[r²SCAN+U] potassium plutonium oxide K2PuO3 [No. 12]: energy of formation = -2.59 eV/atom
[r²SCAN] sodium magnesium iridium oxide Na2MgIrO4 [No. 10]: energy of formation = -1.77 eV/atom
[r²SCAN] Zr4HO [I41md]: energy of formation = -1.15 eV/atom
[r²SCAN] TiV3Ga2C2 [P3m1]: energy of formation = -0.65 eV/atom
[r²SCAN] lead zirconium oxide PbZr3O8 [No. 121]: energy of formation = -3.00 eV/atom
[r²SCAN] LuRu [Pm-3m]: energy of formation = -0.45 eV/atom
[r²SCAN] Tl5BiTe4 [C2/m]: energy of formation = -0.32 eV/atom
[r²SCAN] platinum aluminum niobium oxide PtAlNbO6 [No. 2]: energy of formation = -2.25 eV/atom
[HSE06] bismuth phosphide BiP9 [No. 11]: energy of formation = -0.01 eV/atom
[r²SCAN] magnesium vanadium oxide Mg2VO3 [No. 139]: energy of formation = -2.71 eV/atom
[vdW-DF3-opt1] silver copper selenide Ag3CuSe2 [No. 155] (remark: doubtful: it includes the strain energy of another functional's geometry): energy of formation = 0.00 eV/atom
[r²SCAN] gadolinium magnesium copper arsenide GdMgCuAs2 [No. 156]: energy of formation = -0.96 eV/atom